According to DFT-r2SCAN, D023 MnPd3 [I4/mmm] has a compression modulus of 162 GPa. According to DFT-r2SCAN, Pt2IrRh2Co2 [C2/m] has a compression modulus of 248 GPa. At the DFT-r2SCAN level, CoSi64 [R-3m] shows a compression modulus of 97 GPa. According to DFT-r2SCAN, Pb2PtO6 [Pnnm] has a compression modulus of 105 GPa. At the DFT-r2SCAN level, Sn4In3Ca2 [C2/m] shows a compression modulus of 41 GPa. According to DFT-r2SCAN, Ti4Nb3Bi [P4/mmm] has a compression modulus of 120 GPa. At the r2SCAN+U level, NiCs3F7 [P4/mbm] shows a compression modulus of 27 GPa. At the DFT-r2SCAN level, Ni3CoMgO8 [R-3m] shows a compression modulus of 118 GPa. According to DFT-r2SCAN, Fe11Si5 [Pm-3m] has a compression modulus of 80 GPa. At the DFT-r2SCAN level, AlPtMn2 [I-4m2] shows a compression modulus of 135 GPa. At the r2SCAN+rVV10 level, NH4PO2N2H4 [P2_1/c] shows a compression modulus of 27 GPa. At the DFT-r2SCAN level, Zr3CBi [Cmcm] shows a compression modulus of 125 GPa. At the DFT-r2SCAN level, PtEuGe3 [I4mm] shows a compression modulus of 95 GPa. According to DFT-r2SCAN, SrCaO2 [R-3m] has a compression modulus of 104 GPa. According to PET-OMAD-S (machine-learned potential), TlSiP [R3m] has a compression modulus of 61 GPa. At the DFT-r2SCAN level, SnZr6Te [Pm-3] shows a compression modulus of 107 GPa. At the MACE-MPA-0 (machine-learned potential) level, Pb2Zn2Ba3Si2 [Cm] shows a compression modulus of 36 GPa. According to DFT-r2SCAN, SnAuTi4N2 [P-6m2] has a compression modulus of 174 GPa. According to DFT-r2SCAN, In3Au4Y [R-3m] has a compression modulus of 78 GPa. At the DFT-r2SCAN level, Er2Si2O7 [P21/c] shows a compression modulus of 152 GPa. At the DFT-r2SCAN level, GeAs [C2/c] shows a compression modulus of 21 GPa. According to DFT-HSE06, NbCoSi [P4/nmm] has a compression modulus of 237 GPa. At the r2SCAN+rVV10 level, Cs3SbS4·H2O [P2_1/c] shows a compression modulus of 17 GPa. At the DFT-r2SCAN level, D03 W3Ta shows a compression modulus of 292 GPa. At the DFT-r2SCAN level, BaNiAs [P213] shows a compression modulus of 67 GPa. According to DFT-r2SCAN, VZn35O36 [P3m1] has a compression modulus of 148 GPa. At the DFT-r2SCAN level, Hf2BN [Cmcm] shows a compression modulus of 231 GPa. According to DFT-r2SCAN, AlCo2ScY [Imm2] has a compression modulus of 94 GPa. At the DFT-r2SCAN level, ScPt9Sn2 [P4/mmm] shows a compression modulus of 220 GPa. According to DFT-r2SCAN, FeSb3O7 [P2_1] has a compression modulus of 85 GPa. According to DFT-r2SCAN, In2Sr8P [C2/m] has a compression modulus of 17 GPa. According to r2SCAN+rVV10, C6H6BBrO2 [P-1] has a compression modulus of 12 GPa.